{"compound": "triclinic ScTi₃N₅", "space_group": "No. 2", "method": "r2SCAN", "heat of formation [eV atom⁻¹]": -1.8}
{"compound": "ferruccite (sodium fluoborate)", "space_group": "No. 63", "observed": "formation enthalpy = -1844.7 kJ/mol (298 K)", "method": "HSE06+D3", "heat of formation [eV atom⁻¹]": -3.1}
{"compound": "cubic Sr₂LaFeO₆", "space_group": "No. 225", "method": "PBEsol", "remark": "not the ground state", "heat of formation [eV atom⁻¹]": -2.4}
{"compound": "Ca2Zn", "space_group": "C2/m", "method": "r2SCAN", "heat of formation [eV atom⁻¹]": -0.2}
{"compound": "orthorhombic Ti₆MnFe₅", "space_group": "No. 65", "method": "r2SCAN", "heat of formation [eV atom⁻¹]": -0.2}
{"compound": "rhombohedral BaSrZnSi", "space_group": "No. 160", "method": "r2SCAN", "heat of formation [eV atom⁻¹]": -0.4}
{"compound": "AuCu3-type TmIn₃", "method": "vdW-DF2", "heat of formation [eV atom⁻¹]": -0.2}
{"compound": "orthorhombic Zr₃Pt", "space_group": "No. 63", "method": "N12", "heat of formation [eV atom⁻¹]": -0.5}